Computed values

- magnesium vanadium oxide Mg2VO3 [P-3m1], at a temperature of 600 K: r2SCAN+U intragranular κ_lat along the a axis (grain size 100 nm) 12 W/m-K, κ_L along b in a single 100 nm grain 12 W/m-K, grain-interior phonon thermal conductivity parallel to c at 100 nm grain size 7.4 W/m-K
- Li3NiB2O6 [P-1]: r2SCAN+U shortest B–O bond length 1.34 angstrom, shortest Ni–O bond length 1.82 angstrom, shortest Li–O bond length 1.89 angstrom
- manganese iron silicide MnFeSi2 [Fm-3m]: DFT (r2SCAN) shear modulus G 135 GPa, tensile modulus 345 GPa
- beta-Si3N4, Ta_i, in the growth regime where the defect forms most readily: r2SCAN with HSE06 band edges energy of formation for net charge +1 with the electron chemical potential at the VBM 4.12 eV, energy of formation for net charge 0 with the electron chemical potential at the VBM 7.81 eV
- francium lithium cobalt fluoride Fr2LiCoF6 [C2/m]: r2SCAN+U magnetic moment per atom 0.00 μ_B/atom
- AlGaB2P4 [Pm]: PET-OMat-S (machine-learned potential) mean atomic volume 16.1 Å3/atom
- SrCl2(111) with a GaF3(0001) overlayer: r2SCAN+rVV10 with HSE06 band edges band offset VBM(GaF3) − VBM(SrCl2) -3.16 eV, band offset CBM(GaF3) − CBM(SrCl2) -2.05 eV
- Ba4TeSe3 [R-3m]: DFT (r2SCAN) mean atomic volume 38.4 Å3/atom
- lanthanum iridium boride LaIr4B4 [P42/n], (100) face, Ir-terminated, with IrB beneath: DFT (r2SCAN) work function Φ 5.46 eV
- Ti3O3N2 [Cmc21]: DFT (r2SCAN) energy spacing of the two uppermost valence bands 0.23 eV
- ruthenium silicide Ru2Si [Pnma], dilute Ga dopant: DFT (r2SCAN) (remark: it replaces Si) ΔH_sol at saturation 0.83 eV, solute misfit volume 2.3 Å³ per solute atom
- Ni-Pt compound Ni5Pt4 [I4/mmm], (211) face: DFT (r2SCAN) surface energy 2.05 J/m^2